[r2SCAN] SrNi2S4 [P21/m], Sr 3d core level, reference: strontium, in space group 225: core-electron binding energy (CEBE) measured from the VB top = 133.29 eV, core-level shift = -0.91 eV, initial-state term of the binding energy shift ΔE_B = -1.85 eV, core-level shift due to final-state effects = 0.95 eV
[r2SCAN] RhNbO4 [C2/m]: formation energy from the elements = -2.0 eV atom⁻¹
[r2SCAN] Ca2NiZn3Ge4 [P-4m2]: average Bader charge of Ca = 1.41 e, average Bader charge of Ni = -0.29 e, average Bader charge of Zn = -0.01 e, average Bader charge of Ge = -0.62 e
[r2SCAN+U] PtNiPoO6 [P4_2nm]: N_3d(E_F) of Ni in states/(eV·Ni atom) = 0.043, N_5d(E_F) of Pt in states/(eV·Pt atom) = 0.36, N_6p(E_F) of Po in states/(eV·Po atom) = 0.003, N_2p(E_F) of O in states/(eV·O atom) = 0.12